V2GaC (R3m) / r²SCAN / interband ε_2 at 3 eV 17 / interband ε_2 at 5 eV 16
tetragonal Rh5Ga4Al (P4/mmm) / r²SCAN / interband ε_2 at 3 eV 12 / interband ε_2 at 5 eV 4.9
hexagonal LaNi2Si (P6_3/mmc) / r²SCAN / interband ε_2 at 0.5 eV 47 / interband ε_2 at 0.75 eV 34 / interband ε_2 at 1 eV 23 / interband ε_2 at 1.25 eV 16 / interband ε_2 at 1.5 eV 18 / interband ε_2 at 2 eV 15
KYCuS3 (P21/m) / r2SCAN+rVV10 / interband ε_2 at 0.5 eV 6.7 / interband ε_2 at 0.75 eV 4.1 / interband ε_2 at 1 eV 1.9 / interband ε_2 at 1.25 eV 1.0 / interband ε_2 at 1.5 eV 0.98 / interband ε_2 at 2 eV 1.5
rhombohedral YHfAs2 (R-3m) / r²SCAN / interband ε_2 at 3 eV 10 / interband ε_2 at 5 eV 12
tetragonal Mg4Rh3Pt (I4/mmm) / r²SCAN / interband ε_2 at 3 eV 8.2 / interband ε_2 at 5 eV 5.5
tetragonal BaPdPtSb2 (I4/mmm) / r2SCAN+rVV10 / interband ε_2 at 3 eV 8.7 / interband ε_2 at 5 eV 6.7
rhombohedral La3Pt8Ge (R3m) / r²SCAN / interband ε_2 at 3 eV 16 / interband ε_2 at 5 eV 9.3
Pu2C3-type diyttrium tricarbide / r²SCAN / interband ε_2 at 3 eV 3.4 / interband ε_2 at 5 eV 7.1
HfAuZn2 (Cmcm) / r²SCAN / interband ε_2 at 0.5 eV 54 / interband ε_2 at 0.75 eV 28 / interband ε_2 at 1 eV 32 / interband ε_2 at 1.25 eV 31 / interband ε_2 at 1.5 eV 22 / interband ε_2 at 2 eV 16
NbMnPd2 (P4/mmm) / r²SCAN / interband ε_2 at 0.5 eV 41 / interband ε_2 at 0.75 eV 27 / interband ε_2 at 1 eV 22 / interband ε_2 at 1.25 eV 21 / interband ε_2 at 1.5 eV 25 / interband ε_2 at 2 eV 36
cubic RhIrIn2 (Fm-3m) / r²SCAN / interband ε_2 at 3 eV 13 / interband ε_2 at 5 eV 6.8